Computed values

According to r²SCAN+rVV10, rhombohedral Bi₄Fe₆O₁₅ (R3m) has a magnetic moment of 0.00 μB/formula unit.

At the r²SCAN level, hexagonal K₆MnO₄ (P6₃mc) (remark: another spin order may be lower) shows a magnetic moment of 5.00 μB/formula unit.

At the r²SCAN level, cubic Be₄GeAs₄ (P4̄3m) shows a magnetic moment of 0.00 μB/formula unit.

According to PBE+U, SrNiC2O6 (R-3m) has a magnetic moment of 0.00 μB/formula unit.

According to r²SCAN, LiCaAlF6 (P-31c) has a magnetic moment of 0.00 μB/formula unit.

At the r²SCAN level, monoclinic PdPt₂Au₂ (C2/m) shows a magnetic moment of 0.00 μB/formula unit.

According to GGA-PBE, tetragonal VIr₅Ag₂B₂ (P4/mbm) has a magnetic moment of 0.00 μB/formula unit.

According to r²SCAN+U, Ba2MnPuO6 (Fm-3m) has a magnetic moment of 0.00 μB/formula unit.

At the GGA-PBE level, Y2CoCu (Fm-3m) shows a magnetic moment of 0.3 μB/formula unit.

At the r²SCAN level, Na2Ta3N4 (P63/mmc) (remark: the magnetic order is undecided) shows a magnetic moment of 0.95 μB/formula unit.

At the N12-SX level, hexagonal Ti₂V₃N₅ (P6̄m2) (remark: another spin order may be lower) shows a magnetic moment of 2.04 μB/formula unit.

At the GGA-PBEsol level, rhombohedral VFeO₃ (R3) shows a magnetic moment of 0.01 μB/formula unit.

According to r²SCAN, tetragonal WMn₅B₄ (P4₁2₁2) has a magnetic moment of 10.41 μB/formula unit.

At the r²SCAN level, ZnAlPS (R3m) shows a magnetic moment of 0.00 μB/formula unit.

At the PBE+U level, trigonal gadolinium oxyselenide (Gd₂O₂Se) (P3̄m1) (remark: other calculations of this phase find no net moment) shows a magnetic moment of 14.0 μB/formula unit.

At the r²SCAN+rVV10 level, orthorhombic KPrCdTe₃ (Cmcm) (remark: 4f moments left out) shows a magnetic moment of 0.00 μB/formula unit.

At the r²SCAN level, cubic LaNi₄Cd (F4̄3m) shows a magnetic moment of 0.8 μB/formula unit.

At the r²SCAN level, monoclinic Sr₂CaBiO₆ (C2/m) shows a magnetic moment of 1.0 μB/formula unit.

At the r²SCAN level, tetragonal Ni₂Pt₂Zn₃Ge (P4/mmm) shows a magnetic moment of 0.00 μB/formula unit.

According to vdW-DF-cx, tetragonal Nb₃Se₂ (I4/mmm) has a magnetic moment of 0.00 μB/formula unit.

At the r²SCAN level, tetragonal Ca₂FePt₃Ge₄ (P4̄m2) shows a magnetic moment of 0.00 μB/formula unit.

At the r²SCAN+rVV10 level, orthorhombic BaCa₂Pt (Cmcm) shows a magnetic moment of 0.00 μB/formula unit.

At the LDA (VWN) level, hexagonal LaPrCl₆ (P6̄) (remark: other calculations of this phase find no net moment) shows a magnetic moment of 2.0 μB/formula unit.

According to r²SCAN, hexagonal RbHf₂Zr₂N₅ (P6₃/mmc) has a magnetic moment of 0.00 μB/formula unit.

At the GGA-PBEsol level, UIrSn (P-62m) (remark: other calculations of this phase find no net moment) shows a magnetic moment of 2.11 μB/formula unit.

According to GGA-PBE, orthorhombic KCuPtS₃ (Cmcm) has a magnetic moment of 0.00 μB/formula unit.

At the r²SCAN+rVV10 level, monoclinic Tl₃BSe₃ (P2₁/m) shows a magnetic moment of 0.00 μB/formula unit.

According to r²SCAN, YSc4In5 (P4/mmm) has a magnetic moment of 0.00 μB/formula unit.

At the r²SCAN+rVV10 level, tetragonal caesium calcium iodide (CsCaI₃) (I4/mcm) shows a magnetic moment of 0.00 μB/formula unit.

At the r²SCAN level, hexagonal VCo₆Ge₆ (P6/mmm) (remark: another spin order may be lower) shows a magnetic moment of 8.36 μB/formula unit.

At the r²SCAN+rVV10 level, orthorhombic AuMo₂S₄Br (Pmc2₁) shows a magnetic moment of 0.00 μB/formula unit.

At the r²SCAN level, hexagonal GeRu₃Te₂ (P6₃/mmc) (remark: the magnetic order is undecided) shows a magnetic moment of 0.00 μB/formula unit.